Computed values

## monoclinic francium plutonium sulfide (Fr2Pu3S6) in C2/m
r2SCAN+rVV10 results
energy above hull: 0.0 meV/atom
states at Fermi level: 0.49 per eV per atom
unenhanced Sommerfeld coefficient: 12.6 mJ/(mol K²)
density: 6.31 g/cm³
formation energy with spin-orbit coupling: -1.901 eV/atom

## tetragonal intermetallic TiVAl6 in P4/mmm
r2SCAN results
energy above hull: 8 meV/atom
cohesive energy: 4.24 eV/atom
states at Fermi level: 0.32 per eV per atom
unenhanced Sommerfeld coefficient: 6.00 mJ/(mol K²)
density: 3.60 g/cm³

## monoclinic intermetallic Ag2InGa2 in C2/m
r2SCAN results
energy above hull: 92 meV/atom
cohesive energy: 2.71 eV/atom
states at Fermi level: 0.31 per eV per atom
unenhanced Sommerfeld coefficient: 3.70 mJ/(mol K²)
density: 7.65 g/cm³

## cubic scandium zinc carbide (Sc3Zn3C) in Fd-3m
r2SCAN results
energy above hull: 0.0 meV/atom
cohesive energy: 4.01 eV/atom
states at Fermi level: 0.45 per eV per atom
unenhanced Sommerfeld coefficient: 7.49 mJ/(mol K²)
density: 5.11 g/cm³

## orthorhombic LaRu2SiP in Fmm2
PBEsol+DMFT results
electronic heat capacity coefficient γ: 4.700 mJ/(mol K²)

## tetragonal hafnium nickel rhodium boride (Hf2Ni2Rh4B) in I4/mmm
r2SCAN, harmonic results
ratio of the lowest phonon gap's upper edge to its lower (1 if there is no gap) by r2SCAN: 1.99
zero-point energy by r2SCAN: 39.4 meV per atom
vibrational entropy at 298 K by r2SCAN: 271.8 J/(mol K)

## monoclinic gold phosphide (AuP2) in C2/c
r2SCAN results
energy above hull: 56 meV/atom
cohesive energy: 3.48 eV/atom
states at Fermi level: 0.39 per eV per atom
unenhanced Sommerfeld coefficient: 2.73 mJ/(mol K²)
density: 7.69 g/cm³
formation energy with spin-orbit coupling: -0.095 eV/atom

## orthorhombic barium technetium nitride (BaTcN3) in Cmcm
PBEsol+DMFT results
electronic heat capacity coefficient γ: 4.800 mJ/(mol K²)

## rhombohedral rubidium scandium chromium selenide (Rb3Sc3CrSe8) in R-3m
r2SCAN+rVV10 results
energy above hull: 56 meV/atom
cohesive energy: 4.29 eV/atom
states at Fermi level: 0.24 per eV per atom
unenhanced Sommerfeld coefficient: 8.5 mJ/(mol K²)
density: 4.30 g/cm³

## orthorhombic intermetallic Ba2Mg5Ag3 in Ibam
r2SCAN results
energy above hull: 65 meV/atom
cohesive energy: 2.26 eV/atom
states at Fermi level: 0.65 per eV per atom
unenhanced Sommerfeld coefficient: 15.3 mJ/(mol K²)
density: 4.25 g/cm³

## tetragonal intermetallic TiW5Al2 in P-4m2
PBEsol+DMFT results
electronic heat capacity coefficient γ: 9.792 mJ/(mol K²)

## orthorhombic intermetallic Ti5In in Cmmm
r2SCAN results
energy above hull: 5 meV/atom
states at Fermi level: 0.78 per eV per atom
unenhanced Sommerfeld coefficient: 11.10 mJ/(mol K²)
density: 5.44 g/cm³

## HfCoGa2 in Cmcm, -1% biaxial strain in the (100) plane
PBEsol+DMFT results
electronic heat capacity coefficient γ: 4.628 mJ/(mol K²)

## IrNi5 in P-62m, (10-10) surface, 7.5 Å film
PBEsol+DMFT results
electronic heat capacity coefficient γ: 68.28 mJ/(mol K²)

## rhombohedral titanium aluminum oxide (TiAlO3) in R-3
PBEsol+DMFT results
electronic heat capacity coefficient γ: 22.910 mJ/(mol K²)

## HfPd3Zn2 in P-3m1
r2SCAN results
energy above hull: 31 meV/atom
cohesive energy: 4.24 eV/atom
states at Fermi level: 0.46 per eV per atom
unenhanced Sommerfeld coefficient: 6.42 mJ/(mol K²)
density: 11.33 g/cm³
formation energy with spin-orbit coupling: -0.634 eV/atom

## orthorhombic Cs2CrBrCl5 in Fmm2
r2SCAN+U+rVV10 results
energy above hull: 100 meV/atom
states at Fermi level: 0.28 per eV per atom
unenhanced Sommerfeld coefficient: 5.94 mJ/(mol K²)
density: 3.65 g/cm³

## orthorhombic perovskite SmRhO3
r2SCAN results
vibrational entropy (50 K): 6.5 J/(mol K)
vibrational entropy (100 K): 25.5 J/(mol K)
vibrational entropy (200 K): 66.0 J/(mol K)
vibrational entropy (298 K): 101.5 J/(mol K)
vibrational entropy (600 K): 177.5 J/(mol K)
vibrational entropy (1000 K): 238.5 J/(mol K)

## tetragonal intermetallic Y5Au4Zn in P4/mmm
r2SCAN results
energy above hull: 30 meV/atom
cohesive energy: 4.39 eV/atom
states at Fermi level: 0.54 per eV per atom
unenhanced Sommerfeld coefficient: 12.8 mJ/(mol K²)
density: 9.39 g/cm³
formation energy with spin-orbit coupling: -0.836 eV/atom

## hexagonal intermetallic TbGa3 in P6_3/mmc
r2SCAN results
isochoric heat capacity (50 K): 38.0 J/(mol K)
isochoric heat capacity (100 K): 74.0 J/(mol K)
isochoric heat capacity (200 K): 92.0 J/(mol K)
isochoric heat capacity (298 K): 96.4 J/(mol K)
isochoric heat capacity (600 K): 98.8 J/(mol K)
isochoric heat capacity (1000 K): 99.6 J/(mol K)

## tetragonal intermetallic Rh2PdZn3 in P4/mmm, biaxial ε∥ = +1%, (100) plane
PBEsol+DMFT results
electronic heat capacity coefficient γ: 5.814 mJ/(mol K²)

## monoclinic rhodium titanium sulfide (RhTiS3) in P2_1/m
PET-MAD, harmonic, on a structure that the potential relaxed and DFT didn't results
ratio of the lowest phonon gap's upper edge to its lower (1 if there is no gap) by a learned potential: 1.15
zero-point energy by a learned potential: 43.5 meV per atom
vibrational entropy at 298 K by a learned potential: 128.5 J/(mol K)

## orthorhombic magnesium niobium oxide (MgNbO3) in Cmcm
PBEsol+DMFT results
electronic heat capacity coefficient γ: 2.685 mJ/(mol K²)

## rhombohedral Zr2BCl2 in R-3m
r2SCAN+rVV10 results
energy above hull: 0.0 meV/atom
cohesive energy: 5.84 eV/atom
states at Fermi level: 0.23 per eV per atom
unenhanced Sommerfeld coefficient: 2.65 mJ/(mol K²)
density: 4.57 g/cm³